First-principles data

[r²SCAN+rVV10 and r²SCAN] zinc indium sulfide (ZnIn₂S₄) in R3m, rhombohedral: strongest infrared line wavenumber = 238 1/cm, intensity of the strongest IR band = 339 km/mol, IR intensity summed over all modes = 2333 km/mol, highest polar longitudinal optical phonon frequency = 385 1/cm
[r2SCAN meta-GGA] KPd₂O₃ in R3̄m, rhombohedral: strongest infrared line wavenumber = 550 1/cm, intensity of the strongest IR band = 996 km/mol, IR intensity summed over all modes = 2482 km/mol, highest polar longitudinal optical phonon frequency = 599 1/cm
[r2SCAN meta-GGA] Ga₄TiO₈ in C2/m, monoclinic: strongest infrared line wavenumber = 516 1/cm, intensity of the strongest IR band = 2167 km/mol, IR intensity summed over all modes = 12289 km/mol, highest polar longitudinal optical phonon frequency = 805 1/cm
[r2SCAN meta-GGA] Hf₂ZrNi₄Bi₄ in I4̄2m, tetragonal: strongest infrared line wavenumber = 228 1/cm, intensity of the strongest IR band = 883 km/mol, IR intensity summed over all modes = 2412 km/mol, highest polar longitudinal optical phonon frequency = 240 1/cm